Calculated properties

[r²SCAN + SOC] Bi2Rh (space group P-1) (remark: The undoped crystal's own electrons and holes change the coefficient by 10 μV/K or more up to 10²¹ per cm³ at 300 K, up to 10²¹ at 600 K and up to 10²¹ at 900 K, and the second set's often at heavier doping and lower temperature too. Those values hang on the overlap, and on giving electrons and holes the same relaxation time. HSE06 gives these bands no gap): intrinsic conductivity per relaxation time σ/τ at 300 K along the least conductive axis = 25 ×10¹⁸ per Ω m s, intrinsic conductivity per relaxation time σ/τ at 600 K along the least conductive axis = 30 ×10¹⁸ per Ω m s, intrinsic conductivity per relaxation time σ/τ at 900 K along the least conductive axis = 37 ×10¹⁸ per Ω m s
[r²SCAN] BiHf2P (space group P63/mmc): ħω_p (intraband, unscreened) = 2.54 eV, lowest of the three principal unscreened plasma energies = 2.41 eV, lowest plasmon frequency = 18.72 eV, absorptance averaged over the solar spectrum in the opaque limit = 48 %, T_vis of a 10 nm film = 29 %, bandwidth of hyperbolic dispersion = 0.00 eV
[r²SCAN+rVV10 with HSE06 band edges] Sn2CaF6 (space group P-1), substitutional Sb on the Sn site (Sb_{Sn}), Wyck. 2i, x/a = 0.49, y/b = 0.24, z/c = 0.13 (remark: further charges may be stable): ε(1+/1-) − Ev = 3.10 eV, Ec − ε(1+/1-) = 1.20 eV, ε(1-/3-) − Ev = 3.11 eV, Ec − ε(1-/3-) = 1.19 eV
[r²SCAN] (110) Pt4Ti2HfSb4 surface (space group I-42m), Pt termination above Ti2Sb2, from the bulk band edges: surface ionization potential = 4.77 eV
[r²SCAN with HSE06 band edges] ZrCaGeO5 (space group P-1), H at an interstitial site (H_{i}): ε(1+/1-) − Ev = 4.32 eV, Ec − ε(1+/1-) = 1.35 eV
[HSE06 + SOC] zinc indium telluride (ZnIn2Te4) (space group P-42m): intrinsic σ/τ along the a axis at 600 K = 2.3e-05 ×10¹⁸ per Ω m s, intrinsic σ/τ along the a axis at 900 K = 0.0028 ×10¹⁸ per Ω m s, σcc/τ at zero doping and T = 600 K = 2.4e-05 ×10¹⁸ per Ω m s, σcc/τ at zero doping and T = 900 K = 0.0029 ×10¹⁸ per Ω m s
[r²SCAN with HSE06 band edges] K2MgH4 (space group I4/mmm), Mn on Mg's site: no-phonon line energy for electron trapping by the defect in charge state +3 = 3.43 eV, relaxation energy for electron capture in charge state +3 = 0.74 eV, ⟨ħω⟩ (e⁻ capture, initial q = +3) = 115 meV, lower-bound estimate of the Huang–Rhys parameter S for electron trapping in charge state +3 = 6.4, classical NMP barrier (e⁻ capture, initial charge state +3) = 2.46 eV, PL band maximum ħω_max for radiative capture of a CBM electron in charge state +3 = 2.69 eV
[r²SCAN] simple cubic arsenic: ħω_p (intraband, unscreened) = 12.45 eV, lowest plasmon frequency = 6.33 eV, −ε′/ε″ (633 nm) = 3.6, absorptance averaged over the solar spectrum in the opaque limit = 7 %, T_vis of a 10 nm film = 10 %, average interband ε₂ between 800 and 2500 nm = 42
[PBEsol] FeBi2TiO6 (space group R-3), -1.5% biaxial strain parallel to (0001): mean atomic volume = 11.9 Å^3/atom
[LAK] sillenite-type Bi12GeO20: C33 = 118 GPa, C44 = 24.0 GPa, C66 = 24.0 GPa [experiment: C44 = 25.5 GPa (single crystal, constant electric field)]
[r²SCAN] Pt3Zr3As4 (space group I-43d): ΔE_hull = 85 meV atom⁻¹, atomisation energy per atom = 5.55 eV per atom, volumetric mass density = 10.37 g/cm^3, ΔHf (incl. SOC) = -0.988 eV per atom
[r²SCAN] In4PdIrBa2 (space group Amm2): density of states at the Fermi level with spin-orbit coupling = 0.46 per eV per atom
[r²SCAN+rVV10] hexagonal Ti3Al(0001)/cubic Si(111) interface: closest atomic contact across the interface = 2.46 angstrom, interfacial dipole energy = -0.294 eV
[r²SCAN+rVV10] Bi5Pd3Ca2 (space group Cmc21): calcium 3d density of states at the Fermi energy per eV per calcium atom = 0.21, palladium 4d density of states at the Fermi energy per eV per palladium atom = 0.19, bismuth 6s density of states at the Fermi energy per eV per bismuth atom = 0.045, bismuth 6p density of states at the Fermi energy per eV per bismuth atom = 0.40
[PBEsol] Ga5Cd3Mg (space group Fmm2): volumetric mass density = 6.841 g/cm^3, mean nearest-neighbour distance = 2.949 angstrom, unit-cell parameter a = 4.212 angstrom, unit-cell parameter b = 12.78 angstrom, lattice parameter c = 12.81 angstrom, Cd–neighbour distance averaged over the 12 closest atoms = 3.016 angstrom
[r²SCAN] Al6CuNi2 (space group Immm): mean density of states in a window of roughly ±0.2 eV centred on EF = 0.365 states/eV per atom
[HSE06] InPd6 (space group R-3): mean atomic volume = 15.7 Å^3/atom
[TPSSh] Zn3HgSe2Te2 (space group P3m1), +1.5% [11-20] uniaxial strain: calculated bandgap energy = 0.41 eV
[r²SCAN] SnWS2Te2 (space group Cm), two-dimensional crystal, thickness of 2 layers: mean density of states in a window of roughly ±0.2 eV centred on EF = 0.359 states/eV per atom
[r²SCAN] Ta3HfSi2 (space group Fmm2): minimum Si–Si interatomic distance = 2.54 angstrom, NN Ta–Si separation = 2.65 angstrom, NN Hf–Si separation = 2.69 angstrom
[GAM] zinc telluride (ZnTe), substitutional P on the Zn site (P_{Zn}), 1/16 substitution (remark: doubtful): total spin moment per cell = 0.986 μ_B, highest spin moment of any atom = 0.298 μ_B
[r²SCAN] Ba2AlNbO6 (space group Fm-3m), neutral O vacancy, O-rich: ΔEf = 6.80 eV
[r²SCAN] SnHfSr2O6 (space group Fm-3m): average Bader volume per Sr atom = 17.0 Å^3, average Bader volume per Hf atom = 9.5 Å^3, average Bader volume per Sn atom = 9.2 Å^3, average Bader volume per O atom = 14.0 Å^3
[PBEsol] Ni4ReSc (space group F-43m): lowest q = 0 optical phonon frequency ν_opt (minus sign if imaginary) = 35.99 cm⁻¹
[r²SCAN+rVV10] Au2ZnI4 (space group I-42m): m* of holes parallel to the (001) plane = 0.72 m0, hole effective mass along the c axis = 0.96 m0
[PET-OMAD-S (machine-learned potential)] Al4GaN5 (space group Imm2) (remark: without LO-TO splitting): highest-frequency Γ mode without LO–TO splitting = 769 cm⁻¹
[r²SCAN] ZnAuPd14 (space group Amm2): EFG Vzz (Zn) = 0.89 ×10²¹ V/m², asymmetry parameter η of the Zn EFG tensor = 0.75, magnitude of e²qQ/h at the Zn site = 2.62 MHz, highest Zn NQR frequency = 0.723 MHz
[PBE0] zirconium silicate (ZrSiO4) (space group I41/amd), Y-vacancy pair (Y_{Zr}–V_{O}): pair binding energy (Y_{Zr}¹⁻ + V_{O}²⁺ -> (Y_{Zr}–V_{O})¹⁺, positive if bound) = 0.86 eV, pair binding energy (Y_{Zr}¹⁻ + V_{O}⁰ -> (Y_{Zr}–V_{O})¹⁻, positive if bound) = 0.26 eV
[r²SCAN] neodymium hexaboride (NdB6) (space group Pm-3m): Im ε_inter at ħω = 0.5 eV = 8.3, Im ε_inter at ħω = 0.75 eV = 2.2, Im ε_inter at ħω = 1 eV = 0.84, Im ε_inter at ħω = 1.25 eV = 0.48, Im ε_inter at ħω = 1.5 eV = 0.49, Im ε_inter at ħω = 2 eV = 0.55
[r²SCAN+rVV10] Pd9MnV2 (space group P4/mmm), in the Nb2MnPd9 lattice: mean density of states in a window of roughly ±0.4 eV centred on EF = 0.916 states/eV per atom, spin polarisation near the Fermi level = 36.13 %, highest spin moment of any atom = 4.356 μ_B
[r²SCAN+rVV10 shifted to the HSE06 gap] InAuSe2 (space group P-1): refractive index n (λ → ∞) = 2.87, electronic part of the relative permittivity (εel) = 8.23, optical constant n at 589 nm = 3.29, birefringence Δn at long wavelengths = 0.297, Δn(589 nm) = 0.374, direct optical absorption onset E_onset at 1 μm⁻¹ = 1.75 eV
[r²SCAN] Au3Ba2As (space group Fmmm) (remark: metallic, and in good metals electrons carry most of the heat): bulk-to-shear modulus ratio = 2.70, vl = 2.95 km/s, transverse acoustic velocity = 1.47 km/s, mean sound speed = 1.65 km/s, Debye temperature θD = 161 K, minimum lattice thermal conductivity = 0.35 W/mK